{"formula": "trigonal hafnium trichloride (HfCl3)", "sg": "P-31m", "xc": "PBE+D3(BJ)", "volume of the unit cell [Å³]": 187.8, "number of formula units Z": 2}